Computed values

Formula & Symmetry & Method & Result \\
\hline
Pb2TiO(AsO4)2 & P21/c & r²SCAN & number of 4s electrons per arsenic atom in filled states 0.5; mean energy of the filled arsenic 4s states measured from the valence band edge -8.72 eV; number of 4p electrons per arsenic atom in filled states 1.2; mean energy of the filled arsenic 4p states measured from the valence band edge -4.98 eV; number of 2p electrons per oxygen atom in filled states 4.9; mean energy of the filled oxygen 2p states measured from the valence band edge -2.68 eV \\
LaZnIn5 & P4/mmm & r²SCAN & number of 5d electrons per lanthanum atom in filled states 2.5; lanthanum 5d band centre (filled states only, Fermi level at zero) -2.55 eV; number of 4f electrons per lanthanum atom in filled states 0.2; lanthanum 4f band centre (filled states only, Fermi level at zero) -1.16 eV; number of 3d electrons per zinc atom in filled states 9.9; zinc 3d band centre (filled states only, Fermi level at zero) -7.92 eV \\